First-principles data

1. Li2Cu5S5 in R3m: r²SCAN conventional cell volume (hexagonal axes) 565.2 Å³, number of formula units Z 3
2. GaRu3Th2 in R-3m, no. 166: r²SCAN unit cell volume (hexagonal axes) 338.8 Å³, number of formula units Z 3
3. Al4Ga2SbPAs4 in C222, no. 21: PBE+D3(BJ) unit-cell volume (24 atoms) 562.0 Å³
4. Ba2Sr2Zn4Si3Ge in I4mm: r²SCAN cell volume 592.5 Å³, number of formula units Z 2
5. CmNiOs in Imma, no. 74: r²SCAN unit-cell volume 202.9 Å³, number of atoms in the cell 12
6. AlZnCu4 in P-1, no. 2: PET-OMat-S (machine-learned potential) unit cell volume (6 atoms) 75.64 Å³
7. ZrSe in P63/mmc: GGA-PBEsol unit cell volume (4 atoms) 77.06 Å³
8. AuRh6Sc5 in Immm, no. 71: r²SCAN unit cell volume 389.3 Å³, number of atoms in the cell 24
9. ZrNa2I6 in R-3, no. 148: r2SCAN+rVV10 unit cell volume (hexagonal axes, Z = 3) 1017 Å³
10. KHS (potassium hydrosulfide) in P4/nmm, no. 129: r²SCAN cell volume V 134.7 Å³, number of formula units Z 2
11. La2Si2O7 (lanthanum disilicate) in C2/m, no. 12: HSE12 unit-cell volume 321.7 Å³, number of atoms in the cell 22, volume per atom 14.62 Å³
12. TlYGeI6 in P312, no. 149: GGA-PBEsol conventional cell volume 372.1 Å³, number of atoms in the cell 9
13. Zr2NiSi in Amm2: PET-MAD-S 1.6 (machine-learned potential) unit cell volume (Z = 2) 140.5 Å³, volume per atom 17.56 Å³
14. InOF (indium oxyfluoride) in Pbcm, no. 57: r²SCAN unit-cell volume 150.7 Å³, number of atoms in the cell 12, volume per atom 12.56 Å³
15. Cs2Na2HgSb2 in R-3m: BLYP+D3(BJ) unit-cell volume (hexagonal axes) 891.9 Å³, number of formula units Z 3
16. SnTi2SrO6 in P4/mmm, no. 123: r²SCAN cell volume V (Z = 1) 120.2 Å³
17. Pb2Cs2Si4O11 in Fmm2, no. 42: r²SCAN unit cell volume 1427 Å³, number of formula units Z 4, volume per atom 18.78 Å³
18. CrHfN2 in P4/mmm, no. 123: PET-OMat-S (machine-learned potential) cell volume 42.35 Å³, number of formula units Z 1, volume per atom 10.59 Å³
19. MgBaSi3 in I-4m2, no. 119: r²SCAN volume of the conventional unit cell 224.8 Å³, number of atoms in the cell 10
20. BaGaGeF in P4/nmm: r²SCAN volume of the conventional unit cell (Z = 2) 176.8 Å³
21. Ir4AgNi2 in Imm2, no. 44: vdW-DF3-opt2 cell volume (14 atoms) 192.4 Å³, volume per atom 13.74 Å³
22. Eu2Si5N8 in Pmn21, no. 31: PBE+U volume of the unit cell 371.1 Å³, number of atoms in the cell 30
23. Zr6Ra2N9 in P-1, no. 2: r²SCAN volume of the conventional unit cell (34 atoms) 528.4 Å³
24. CuLa3 in P4/mmm, no. 123: r²SCAN cell volume V 122.7 Å³, number of atoms in the cell 4